Computed values

When B2 MgAu [Pm-3m] is calculated with r²SCAN, the TCR at 300 K is 0.34 % per K, the volume resistivity at 77 K is 1.3 μΩ·cm, the ρ_wire (8 nm, 300 K, best of three axes) is 15 μΩ·cm, the 300 K current-weighted mean free path of conduction electrons is 16 nm, the Drude relaxation time at 300 K is 10 fs and the Wiedemann–Franz electronic thermal conductivity at 300 K is 130 W/(m K).

We ran r²SCAN on the (100) surface of In2Ga2AlAs5 [I-4m2] (6.2 Å film) and found that its surface energy σ is 0.72 J/m2.